formula; space group; system; functional; remark; result
beta1-AlCu3; Fm-3m; -1% (111) biaxial strain; DFT-r2SCAN; -; lowest q = 0 optical phonon frequency ν_opt (minus sign if imaginary) 163.7 cm⁻¹
Ba3O7Sc2; I4/mmm; (103) surface, outermost layer ScO, subsurface O; DFT-r2SCAN; -; vacuum work function 4.66 eV
zinc-blende InP; -; C incorporated on the P sublattice paired with O incorporated on the P sublattice; DFT-HSE06; shallow levels aren't counted; only stable defect charge 0 e
GePd2Sr2; Fdd2; -; DFT-r2SCAN; -; "R at λ = 450 nm 44 %; R at λ = 550 nm 51 %; R at λ = 633 nm 57 %; R at λ = 650 nm 58 %"